DFT results

At the DFT-r2SCAN level, LiMgAlH6 [P321, No. 150] shows an EFG Vzz (Li) of -0.025 ×10²¹ V/m², an asymmetry parameter of the electric field gradient at Li of 0.10, a magnitude of e²qQ/h at the Li site of 0.024 MHz, a frequency of the uppermost Li NQR line of 0.012 MHz, an EFG Vzz (Mg) of 0.35 ×10²¹ V/m² and an asymmetry parameter of the electric field gradient at Mg of 0.04.
At the DFT-r2SCAN level, Rb3GaPb4 [Pmmn, No. 59] shows an EFG Vzz (Ga) of -3.11 ×10²¹ V/m², an asymmetry parameter of the electric field gradient at Ga of 0.05, a magnitude of e²qQ/h at the Ga site of 12.9 MHz and a frequency of the uppermost Ga NQR line of 6.43 MHz.
According to DFT-r2SCAN, Ti3CrMn4 [P4/mmm] has an EFG Vzz (Cr) of -1.55 ×10²¹ V/m², an asymmetry parameter of the electric field gradient at Cr of 0.00, a magnitude of e²qQ/h at the Cr site of 5.63 MHz and a frequency of the uppermost Cr NQR line of 2.82 MHz.
According to DFT-r2SCAN, Mn4Co3Ni [P4/mmm, No. 123] has an EFG Vzz (Ni) of -1.76 ×10²¹ V/m², an asymmetry parameter of the electric field gradient at Ni of 0.00, a magnitude of e²qQ/h at the Ni site of 6.89 MHz and a frequency of the uppermost Ni NQR line of 3.44 MHz.
According to r2SCAN+U, SrFeTeO6 [C2, No. 5] has an EFG Vzz (Te) of 6.41 ×10²¹ V/m² and an asymmetry parameter of the electric field gradient at Te of 0.66.
At the DFT-r2SCAN level, Y2NiSn4 [Amm2] shows an EFG Vzz (Ni) of -1.22 ×10²¹ V/m², an asymmetry parameter of the electric field gradient at Ni of 0.76, a magnitude of e²qQ/h at the Ni site of 4.77 MHz and a frequency of the uppermost Ni NQR line of 2.60 MHz.
At the DFT-r2SCAN level, Sc2Fe [I4/mmm, No. 139] shows an EFG Vzz (Sc) of 0.58 ×10²¹ V/m², an asymmetry parameter of the electric field gradient at Sc of 0.01, a magnitude of e²qQ/h at the Sc site of 3.11 MHz, a frequency of the uppermost Sc NQR line of 0.666 MHz, an EFG Vzz (Fe) of 1.43 ×10²¹ V/m² and an asymmetry parameter of the electric field gradient at Fe of 0.02.
According to r2SCAN+rVV10, Ba2LaInTe5 [Cmc21] has an EFG Vzz (La) of 1.66 ×10²¹ V/m², an asymmetry parameter of the electric field gradient at La of 0.31, a magnitude of e²qQ/h at the La site of 8.25 MHz, a frequency of the uppermost La NQR line of 1.75 MHz, an EFG Vzz (In) of -7.26 ×10²¹ V/m² and an asymmetry parameter of the electric field gradient at In of 0.94.
According to r2SCAN+U, Y2ZnMnO6 [P21/c, No. 14] has an EFG Vzz (Y) of -7.55 ×10²¹ V/m², an asymmetry parameter of the electric field gradient at Y of 0.35, an EFG Vzz (Zn) of -1.66 ×10²¹ V/m², an asymmetry parameter of the electric field gradient at Zn of 0.77, a magnitude of e²qQ/h at the Zn site of 4.89 MHz and a frequency of the uppermost Zn NQR line of 1.34 MHz.
According to DFT-r2SCAN, Au2GaSn [Pmmn] has an EFG Vzz (Ga) of -1.01 ×10²¹ V/m², an asymmetry parameter of the electric field gradient at Ga of 0.05, a magnitude of e²qQ/h at the Ga site of 4.17 MHz, a frequency of the uppermost Ga NQR line of 2.09 MHz, an EFG Vzz (Sn) of -1.86 ×10²¹ V/m² and an asymmetry parameter of the electric field gradient at Sn of 0.86.
According to DFT-r2SCAN, Sr2YSbO6 [R-3, No. 148] has an EFG Vzz (Sb) of 0.36 ×10²¹ V/m², an asymmetry parameter of the electric field gradient at Sb of 0.00, a magnitude of e²qQ/h at the Sb site of 4.67 MHz, a frequency of the uppermost Sb NQR line of 1.40 MHz, an EFG Vzz (O) of 6.58 ×10²¹ V/m² and an asymmetry parameter of the electric field gradient at O of 0.26.
According to r2SCAN+rVV10, Fr2KNbTe4 [I-42m, No. 121] has an EFG Vzz (Nb) of -0.21 ×10²¹ V/m², an asymmetry parameter of the electric field gradient at Nb of 0.00, a magnitude of e²qQ/h at the Nb site of 1.63 MHz, a frequency of the uppermost Nb NQR line of 0.272 MHz, an EFG Vzz (Te) of 3.67 ×10²¹ V/m² and an asymmetry parameter of the electric field gradient at Te of 0.41.
At the DFT-r2SCAN level, ScPdSn [P-62m] shows an EFG Vzz (Sc) of -1.13 ×10²¹ V/m², an asymmetry parameter of the electric field gradient at Sc of 0.25, a magnitude of e²qQ/h at the Sc site of 6.01 MHz, a frequency of the uppermost Sc NQR line of 1.28 MHz, an EFG Vzz (Sn) of -10.3 ×10²¹ V/m² and an asymmetry parameter of the electric field gradient at Sn of 0.89.
At the r2SCAN+rVV10 level, KLiTiI6 [P312] shows an EFG Vzz (K) of -0.44 ×10²¹ V/m², an asymmetry parameter of the electric field gradient at K of 0.00, a magnitude of e²qQ/h at the K site of 0.642 MHz, a frequency of the uppermost K NQR line of 0.321 MHz, an EFG Vzz (Li) of 0.00 ×10²¹ V/m² and an EFG Vzz (Ti) of -0.23 ×10²¹ V/m².
According to r2SCAN+rVV10, Tl3Bi2NpSe6 [C2/m, No. 12] has an EFG Vzz (Bi) of -5.29 ×10²¹ V/m², an asymmetry parameter of the electric field gradient at Bi of 0.19, a magnitude of e²qQ/h at the Bi site of 53.9 MHz and a frequency of the uppermost Bi NQR line of 8.96 MHz.
According to r2SCAN+U, TlInTiF6 [Cm] has an EFG Vzz (Ti) of -0.86 ×10²¹ V/m², an asymmetry parameter of the electric field gradient at Ti of 0.64, a magnitude of e²qQ/h at the Ti site of 5.13 MHz and a frequency of the uppermost Ti NQR line of 1.05 MHz.